Task: estimate the HSE result for the (10-10) surface of MgSc2B6 (P6/mmm) (14.0 Å film).
Answer: DOS near EF (about ±0.2 eV) 0.167 states/eV per atom

Task: estimate the GGA-PBEsol result for Gd1 Hf1 N2 (R-3m, rhombohedral).
Answer: DOS near EF (about ±0.2 eV) 0.258 states/eV per atom, Fermi velocity averaged over the Fermi surface 7.272 10⁵ m/s, spin polarisation near the Fermi level -14.76 % and largest on-site spin moment 6.730 μ_B

Task: estimate the WC result for Au1 Ba1 Cu1 Zn1 (R3m, rhombohedral).
Answer: DOS near EF (about ±0.2 eV) 0.523 states/eV per atom and Fermi velocity averaged over the Fermi surface 5.698 10⁵ m/s

Q: What does r²SCAN give for Ag1 Al1 Zr1 (P-6m2, hexagonal) (+1.5% uniaxial strain along [0001], other dimensions held)?
A: The DOS near EF (about ±0.2 eV) is 0.565 states/eV per atom, the Fermi velocity averaged over the Fermi surface is 4.213 10⁵ m/s, the strain energy per atom is 1.810 meV/atom and the uniaxial stress (tension positive) is 2.217 GPa.

Task: estimate the MS1 result for a (10-10)-oriented film of Nb3 Pt2 Ti4 (about 8 Å thick (on the ordered crystal's own axes)).
Answer: DOS near EF (about ±0.2 eV) 0.860 states/eV per atom

Q: What does GGA-PBEsol give for Ti (Im-3m)?
A: The DOS near EF (about ±0.2 eV) is 2.156 states/eV per atom and the Fermi velocity averaged over the Fermi surface is 3.045 10⁵ m/s.

Task: estimate the r²SCAN result for Co5 Cu1 Pt1 (I4mm, tetragonal).
Answer: DOS near EF (about ±0.2 eV) 0.683 states/eV per atom, spin polarisation near the Fermi level -57.43 % and largest on-site spin moment 2.064 μ_B

Task: estimate the r²SCAN result for RhPt5Ni4 (P4/mmm) (remark: doubtful).
Answer: DOS near EF (about ±0.2 eV) 1.067 states/eV per atom

Task: estimate the DFT-LDA result for Al3 Hf3 Ni1 Pt2 (P-62m, hexagonal) (+0.8% uniaxial strain along [0001]).
Answer: DOS near EF (about ±0.2 eV) 0.288 states/eV per atom, strain energy per atom 0.465 meV/atom and uniaxial stress (tension positive) 0.872 GPa

Q: What does DFT-LDA give for Fe3 Mn1 Pb4 (R3, rhombohedral)?
A: The DOS near EF (about ±0.2 eV) is 0.903 states/eV per atom, the spin polarisation near the Fermi level is -54.20 % and the largest on-site spin moment is 3.359 μ_B.

Task: estimate the optB86b-vdW result for Al3 Cu1 Ni2 (Cmmm, orthorhombic).
Answer: DOS near EF (about ±0.2 eV) 0.273 states/eV per atom

Q: What does r²SCAN give for Al5 As3 N2 (R3m, rhombohedral)?
A: The DOS near EF (about ±0.2 eV) is 0.042 states/eV per atom.

Task: estimate the r²SCAN result for A15 Cr3Ru (Pm-3n) (remark: doubtful: the average over energy may be far from the value at the Fermi level itself, and can even change the other way).
Answer: DOS near EF (about ±0.2 eV) 1.309 states/eV per atom

Task: estimate the AM05 result for Pb2TiNbO6 (P4/mmm) (-1% biaxial strain in the (001) plane).
Answer: DOS near EF (about ±0.2 eV) 0.239 states/eV per atom

Task: estimate the HSE12 result for L12 VRh3 (-1.5% uniaxial strain along [111]).
Answer: DOS near EF (about ±0.2 eV) 0.338 states/eV per atom, Fermi velocity averaged over the Fermi surface 7.032 10⁵ m/s, strain energy per atom 5.276 meV/atom and uniaxial stress (tension positive) -8.648 GPa

Q: What does rSCAN give for RuRhGa2 (P4/mmm)?
A: The DOS near EF (about ±0.2 eV) is 0.301 states/eV per atom and the Fermi velocity averaged over the Fermi surface is 7.084 10⁵ m/s.

Q: What does optB88-vdW give for Lu1 O6 Sr2 W1 (C2/m, monoclinic) (+2.25% shear strain between [100] and [010])?
A: The DOS near EF (about ±0.2 eV) is 0.364 states/eV per atom, the strain energy per atom is 0.906 meV/atom and the τ_shear is 0.913 GPa.

Q: What does DFT-LDA give for C1 Cr1 (Fm-3m, cubic) (-3% biaxial strain in the (001) plane, other dimensions held)?
A: The DOS near EF (about ±0.2 eV) is 0.956 states/eV per atom, the Fermi velocity averaged over the Fermi surface is 3.396 10⁵ m/s and the largest on-site spin moment is 0.002 μ_B.

Q: What does HSE give for Cu2 P1 Se4 (I-42m, tetragonal)?
A: The DOS near EF (about ±0.2 eV) is 0.715 states/eV per atom.

Task: estimate the rSCAN result for MnCu4Al5 (P4/mmm).
Answer: DOS near EF (about ±0.2 eV) 0.271 states/eV per atom and largest on-site spin moment 2.568 μ_B

Q: What does vdW-DF2 give for Fe2ZnSi (P4/mmm)?
A: The DOS near EF (about ±0.2 eV) is 0.883 states/eV per atom, the Fermi velocity averaged over the Fermi surface is 2.830 10⁵ m/s, the spin polarisation near the Fermi level is -67.63 % and the largest on-site spin moment is 0.707 μ_B.

Task: estimate the r²SCAN result for the Ga1 Rh2 V1 (110) surface (P4/mmm, tetragonal) (3.9 Å film).
Answer: DOS near EF (about ±0.2 eV) 1.097 states/eV per atom

Q: What does WC give for Rh1 V1 (Cmmm, orthorhombic) (-2% biaxial strain in the (001) plane)?
A: The DOS near EF (about ±0.2 eV) is 0.747 states/eV per atom and the Fermi velocity averaged over the Fermi surface is 2.635 10⁵ m/s.

Task: estimate the GGA-PBEsol result for Er2 In1 O1 Sc1 (P4/mmm, tetragonal) (remark: doubtful).
Answer: DOS near EF (about ±0.2 eV) 2.161 states/eV per atom